crystal; space group; method; result
ScIr6Ga5; Cmmm; DFT-r2SCAN; "Ir–Ga nearest-neighbor distance 2.58 Å; Sc–Ir nearest-neighbor distance 2.69 Å"
Li4CuPu3Se8; C2/m; DFT-r2SCAN; "Cu–Se nearest-neighbor distance 2.55 Å; Li–Se nearest-neighbor distance 2.63 Å; Pu–Se nearest-neighbor distance 2.85 Å"
Zr2Rh2In3; C2/m; DFT-r2SCAN; "Rh–In nearest-neighbor distance 2.68 Å; Zr–Rh nearest-neighbor distance 2.71 Å"
CuAl2AsSe2; I-4m2; DFT-r2SCAN; "Cu–Se nearest-neighbor distance 2.41 Å; Al–Se nearest-neighbor distance 2.43 Å; Al–As nearest-neighbor distance 2.44 Å"
CsNa2TeCl; Cmcm; r2SCAN+rVV10; "Na–Cl nearest-neighbor distance 2.66 Å; Na–Te nearest-neighbor distance 3.13 Å; Cs–Cl nearest-neighbor distance 3.45 Å"
Li2TlVSe4; I-42m; r2SCAN+rVV10; "V–Se nearest-neighbor distance 2.28 Å; Li–Se nearest-neighbor distance 2.62 Å; Tl–Se nearest-neighbor distance 3.29 Å"
AuSbOS; P21; DFT-r2SCAN; "Sb–O nearest-neighbor distance 1.96 Å; Au–S nearest-neighbor distance 2.29 Å"
PrSbO4; P21/c; DFT-r2SCAN; "Sb–O nearest-neighbor distance 1.94 Å; Pr–O nearest-neighbor distance 2.35 Å"
HfTiNi2Ge4; P4mm; DFT-r2SCAN; "Ni–Ge nearest-neighbor distance 2.37 Å; Ge–Ge nearest-neighbor distance 2.63 Å; Ti–Ge nearest-neighbor distance 2.73 Å; Hf–Ge nearest-neighbor distance 2.77 Å"
CaMgIn2; Pnma; DFT-r2SCAN; "Mg–In nearest-neighbor distance 2.95 Å; Ca–In nearest-neighbor distance 3.24 Å"
Cs3Rb3Zn2O5; Cm; DFT-r2SCAN; "Zn–O nearest-neighbor distance 1.88 Å; Rb–O nearest-neighbor distance 2.71 Å; Cs–O nearest-neighbor distance 3.00 Å"
CeIBr3; C2/m; r2SCAN+rVV10; "Ce–Br nearest-neighbor distance 2.84 Å; Ce–I nearest-neighbor distance 2.90 Å"
CdZnMnTe3; Imm2; r2SCAN+rVV10; "Zn–Te nearest-neighbor distance 2.65 Å; Mn–Te nearest-neighbor distance 2.71 Å; Cd–Te nearest-neighbor distance 2.80 Å"
Ca2LaTaN4; Pmn2_1; DFT-r2SCAN; "Ta–N nearest-neighbor distance 1.92 Å; Ca–N nearest-neighbor distance 2.29 Å; La–N nearest-neighbor distance 2.33 Å"
Ni7GaSi2; I4/mmm; DFT-r2SCAN; "Ni–Si nearest-neighbor distance 2.24 Å; Ni–Ga nearest-neighbor distance 2.49 Å; Ni–Ni nearest-neighbor distance 2.49 Å"
Mn5Ge3; C2/c; DFT-r2SCAN; Mn–Ge nearest-neighbor distance 2.47 Å
h-MgO; -; DFT-r2SCAN; Mg–O nearest-neighbor distance 2.01 Å
Tl2S3; Cmc2_1; r2SCAN+rVV10; "S–S nearest-neighbor distance 2.08 Å; Tl–S nearest-neighbor distance 3.08 Å"
TlIn2UTe4; P2/m; r2SCAN+rVV10; "In–Te nearest-neighbor distance 3.02 Å; U–Te nearest-neighbor distance 3.10 Å; Tl–Te nearest-neighbor distance 3.40 Å"
Ca2Y2Pt3; R-3m; DFT-r2SCAN; "Y–Pt nearest-neighbor distance 2.93 Å; Ca–Pt nearest-neighbor distance 3.05 Å"
CsNp3O9; P-1; r2SCAN+U; "Np–O nearest-neighbor distance 1.91 Å; Cs–O nearest-neighbor distance 3.49 Å"
Na4SeO5; I4; DFT-r2SCAN; "Se–O nearest-neighbor distance 1.70 Å; Na–O nearest-neighbor distance 2.27 Å"
CoZn8; I4/mmm; DFT-r2SCAN; "Co–Zn nearest-neighbor distance 2.59 Å; Zn–Zn nearest-neighbor distance 2.62 Å"
Sc6CoCu; I4/mmm; DFT-r2SCAN; "Sc–Co nearest-neighbor distance 2.76 Å; Sc–Cu nearest-neighbor distance 2.76 Å; Sc–Sc nearest-neighbor distance 3.11 Å"